Computed values

Compound  Space group  Case  Theory  Result  measured
NiVO4  C2/m  -  PBEsol+DMFT  electronic specific-heat coefficient γ 18.498 mJ/(mol K²)  -
Pd6GeBi2  Immm  -  r2SCAN  E_hull 90 meV atom⁻¹; cohesive energy 3.93 eV atom⁻¹; N(EF) 0.34 per eV per atom; unrenormalized Sommerfeld coefficient γ0 7.29 mJ/(mol K²); calculated density 10.84 g/cm^3; E_form (SOC) -0.226 eV atom⁻¹  -
MnFeAl  P4/nmm  -  r2SCAN+DMFT at 600 K with a fixed double counting  share of the density of states projected onto magnetic ions at the poorer gap edge in dynamical mean-field theory (0 if there is no gap or a wide band sets it) 0.00 %; electronic heat capacity coefficient by DMFT 37.14 mJ/(mol K²)  -
CaNi2O4  P2/c  -  r2SCAN+U  S_vib at 50 K 4.2 J/(mol K); S_vib at 100 K 21.0 J/(mol K); S_vib at 200 K 70.0 J/(mol K); S_vib at 298 K 116.2 J/(mol K); S_vib at 600 K 220.5 J/(mol K); S_vib at 1000 K 305.9 J/(mol K)  -
ThIr5  P6/mmm  -  r2SCAN  E_hull 30 meV atom⁻¹; cohesive energy 7.39 eV atom⁻¹; N(EF) 0.99 per eV per atom; unrenormalized Sommerfeld coefficient γ0 14.04 mJ/(mol K²); calculated density 18.75 g/cm^3; E_form (SOC) -0.479 eV atom⁻¹  -
Sr3Al4Ge2  P-62m  -  r2SCAN  E_hull 94 meV atom⁻¹; cohesive energy 3.46 eV atom⁻¹; N(EF) 0.36 per eV per atom; unrenormalized Sommerfeld coefficient γ0 7.56 mJ/(mol K²); calculated density 3.96 g/cm^3  -
ZnSnF4  P1  -  r2SCAN  S_vib at 50 K 22.2 J/(mol K); S_vib at 100 K 60.0 J/(mol K); S_vib at 200 K 128.4 J/(mol K); S_vib at 298 K 178.2 J/(mol K); S_vib at 600 K 276.6 J/(mol K); S_vib at 1000 K 351.0 J/(mol K)  -
TiCoCu4  F-43m  fixed ZrCoCu4 cell  PBEsol+DMFT  electronic specific-heat coefficient γ 26.694 mJ/(mol K²)  -
Ba2TiSe4  P2_1/m  -  r2SCAN+rVV10  isochoric molar heat capacity at 50 K 85.4 J/(mol K); isochoric molar heat capacity at 100 K 129.5 J/(mol K); isochoric molar heat capacity at 200 K 157.5 J/(mol K); isochoric molar heat capacity at 298 K 165.9 J/(mol K); isochoric molar heat capacity at 600 K 172.2 J/(mol K); isochoric molar heat capacity at 1000 K 173.6 J/(mol K)  -
Nb2V3Mo  R-3m  -  r2SCAN  E_hull 0.0 meV atom⁻¹; cohesive energy 5.52 eV atom⁻¹; N(EF) 0.50 per eV per atom; unrenormalized Sommerfeld coefficient γ0 7.08 mJ/(mol K²); calculated density 7.71 g/cm^3  -
RhCu4Al5 (110)  P4/m  film thickness 9.3 Å  PBEsol+DMFT  electronic specific-heat coefficient γ 9.98 mJ/(mol K²)  -
VP4  C2/m  -  r2SCAN  E_hull 50 meV atom⁻¹; cohesive energy 4.04 eV atom⁻¹; N(EF) 0.35 per eV per atom; unrenormalized Sommerfeld coefficient γ0 4.15 mJ/(mol K²); calculated density 3.63 g/cm^3  -
ScZr3Ni8  R3m  -  r2SCAN  E_hull 33 meV atom⁻¹; cohesive energy 5.28 eV atom⁻¹; N(EF) 0.73 per eV per atom; unrenormalized Sommerfeld coefficient γ0 20.8 mJ/(mol K²); calculated density 7.98 g/cm^3  -
CuGa2AsS2  I-4m2  -  r2SCAN  S_vib at 50 K 21.6 J/(mol K); S_vib at 100 K 62.4 J/(mol K); S_vib at 200 K 134.4 J/(mol K); S_vib at 298 K 186.6 J/(mol K); S_vib at 600 K 285.6 J/(mol K); S_vib at 1000 K 361.2 J/(mol K)  -
Nb3RuMo4  P4/mmm  -  PBEsol+DMFT  electronic specific-heat coefficient γ 21.288 mJ/(mol K²)  -
Cr2TiO5  C2/c  -  a learned potential, harmonic, at constant volume, without any electrons' part, on a structure that the potential relaxed and DFT didn't  harmonic vibrational heat capacity at T = 298 K using a machine-learning force field (MLFF) 142.4 J/(mol K)  -
Mg4Pd3In  P4/mmm  -  r2SCAN  E_hull 19 meV atom⁻¹; cohesive energy 3.26 eV atom⁻¹; N(EF) 0.32 per eV per atom; unrenormalized Sommerfeld coefficient γ0 6.08 mJ/(mol K²); calculated density 6.44 g/cm^3  -
Y2MgSnC  P4/mmm  -  r2SCAN  E_hull 0.0 meV atom⁻¹; cohesive energy 4.80 eV atom⁻¹; N(EF) 0.09 per eV per atom; unrenormalized Sommerfeld coefficient γ0 1.10 mJ/(mol K²); calculated density 5.16 g/cm^3; E_form (SOC) -0.635 eV atom⁻¹  -
FeNi12Al3  P4/mmm  -  r2SCAN  E_hull 0.0 meV atom⁻¹; cohesive energy 4.81 eV atom⁻¹; N(EF) 0.49 per eV per atom; unrenormalized Sommerfeld coefficient γ0 18.6 mJ/(mol K²); calculated density 7.98 g/cm^3  -
wolframite-type MnMoO4  P2/c  -  harmonic phonons (r2SCAN+U, with PBEsol+U's Born charges)  ω_upper/ω_lower of the lowest-lying phonon gap (r2SCAN+U, 1 if none) 1.03; E_ZPE (r²SCAN+U) 69.3 meV atom⁻¹; phonon entropy at 298 K calculated with r²SCAN+U 113.4 J/(mol K); CV at 298 K (harmonic, r²SCAN+U) 112.2 J/(mol K)  MnMoO4 (C2/m): heat capacity 124.1 J/(mol K) (298 K); MnMoO4 (monoclinic, C2/m): standard entropy 136 J/(mol K) (298 K)
La2Pt3Al9  C2/c  -  r2SCAN  E_hull 37 meV atom⁻¹; cohesive energy 4.97 eV atom⁻¹; N(EF) 0.34 per eV per atom; unrenormalized Sommerfeld coefficient γ0 11.2 mJ/(mol K²); calculated density 7.39 g/cm^3; E_form (SOC) -0.879 eV atom⁻¹  -
L12 Fe3Ge  -  -  r2SCAN  heat capacity Cp at 300 K 95.2 J/(mol K); mass-specific heat capacity at 300 K 0.396 J/g·K; electronic part of the specific heat 1.2 J/(mol K)  -
W2Si3O12  C2/c  -  a learned potential, harmonic, on a structure that the potential relaxed and DFT didn't  upper-to-lower edge frequency ratio of the lowest phonon band gap (machine-learning potential, 1 if no gap) 1.03; ZPE (MLIP) 93.4 meV atom⁻¹; vibrational contribution to the entropy at T = 298 K (ML potential) 260 J/(mol K)  -
Gd2Co3Si5  Ibam  -  r2SCAN  E_hull 6 meV atom⁻¹; cohesive energy 5.24 eV atom⁻¹; N(EF) 0.49 per eV per atom; unrenormalized Sommerfeld coefficient γ0 11.6 mJ/(mol K²); calculated density 7.06 g/cm^3  -